First-principles data

r2SCAN with HSE06 band edges run on beta-silicon nitride (#176), Si-on-N antisite (Si_N), site 2c at 1/3 2/3 0.25 (remark: further charges may be stable) finished: zero-phonon line for hole capture in charge state -1 = 4.28 eV, structural relaxation energy after a defect of charge -1 captures a hole = 0.73 eV, mean phonon energy ħω for hole capture at q = -1 = 86 meV, S (Huang–Rhys, lower bound) for h⁺ capture at q = -1 = 8.5, photoluminescence peak energy for radiative recombination of a valence-band hole with the defect in charge state -1 = 3.55 eV
r²SCAN run on ScRu2Ge2 (#129) finished: volume = 17.0 Å3/atom
r2SCAN + SOC run on W3MoTe6Se2 (#156) finished: bandgap (r2SCAN, SOC included) = 0.15 eV
r2SCAN+rVV10 shifted to the HSE06 gap run on K2HfI2Br4 (#139) finished: optical absorption edge at 1 μm⁻¹ (direct transitions only) = 3.76 eV, calculated absorption edge offset above E_g = 0.10 eV, optical absorption edge at 10 μm⁻¹ (direct transitions only) = 3.99 eV, α_dir(589 nm) = 0.00 per μm, ideal solar cell efficiency η (thickness L = 0.5 μm, direct absorption) = 0.4 %
r2SCAN with HSE06 band edges run on Al8SbAs7 (#216), H interstitial defect (H_i), in the growth that favours it most finished: E_f(q = +1, E_F = E_VBM) = 1.22 eV, E_f(q = -1, E_F = E_VBM) = 2.56 eV
r²SCAN run on SrMg2(AsO4)2 (#2) finished: electronic contribution to the dielectric constant = 2.89, ionic dielectric constant = 5.23, real part of the refractive index = 1.70, birefringence δ = 0.030, reflectance in the transparent region below the gap = 0.067, α_el = 15.4 Å³ per formula unit
r2SCAN+rVV10 shifted to the HSE06 gap run on Zr2ICl5 (Amm2) finished: optical absorption edge at 10 μm⁻¹ (direct transitions only) = 1.23 eV, ideal solar cell efficiency η (thickness L = 0.5 μm, direct absorption) = 25.7 %
r²SCAN run on Sc2Co3In9 (#63) finished: magnetization M = 0.02 μB/atom